DFT results

At the r2SCAN+U level, Fe2OF4 (Ima2, No. 46) shows a total magnetic moment of 0.00 μB/formula unit.
At the r2SCAN level, Pt4Ni6LiAu (I4/mmm, No. 139) (remark: another spin order may be lower) shows a net moment per formula unit of 5.79 μB.
According to r2SCAN, Mn3O5(OH) (Cm, No. 8) has a magnetic moment of 4.0 μB per formula unit.
At the r2SCAN+U level, CdNiF6 (P312, No. 149) shows a magnetic moment per formula unit of 0.00 μB.
According to r2SCAN+U, Cu3TiO4 (P2/m, No. 10) has a magnetic moment of 0.00 μB per formula unit.
At the r2SCAN+rVV10 level, Rb3SmSb2 (Cmce) (remark: 4f moments left out) shows a net magnetic moment of 0.00 μB per formula unit.
According to r2SCAN, TaCo4Ga3 (R-3m, No. 166) has a total spin moment of 2.54 μB/formula unit.
According to r2SCAN+U, Sr2Mn2AsF5 (I4mm, No. 107) has a magnetic moment of 0.00 μB per formula unit.
At the r2SCAN+U level, Ba3FeNb2O9 (P-3m1, No. 164) shows a magnetic moment per formula unit of 0.00 μB.
According to r2SCAN, Al6C3N2 (R-3m, No. 166) has a net magnetic moment per f.u. of 0.00 Bohr magnetons.
According to r2SCAN, Ba3Pb2(BO3)3Br (C222_1, No. 20) has a net magnetic moment of 0.00 μB per formula unit.
According to optB86b-vdW, OH2Br2Cl (P1, No. 1) has a net moment per formula unit of 0.00 μB.
According to PBEsol, Co2NiPt2 (Amm2, No. 38) (remark: doubtful: it relaxed to a cell whose proportions differ from the given one's by over 8%; another spin order may be lower) has a net magnetic moment of 5.04 μB per formula unit.
According to r2SCAN, BaY2ThO6 (P-3m1, No. 164) has a magnetic moment per formula unit of 0.00 μB.
According to HSE06+D3(BJ)-ATM, HgCuAl2O4 (P-6m2, No. 187) has a total spin moment per formula unit of 0.16 μB.
According to r2SCAN+U, Na2CoGeO4 (Pc, No. 7) has a total spin moment of 3.00 μB per formula unit.